Computed values

Hf3MgS6 (space group #12), compare: mixture by BEEF-vdW against the same mixture relaxed again => reaction energy for formation from competing phases with the BEEF-vdW functional 20 meV/atom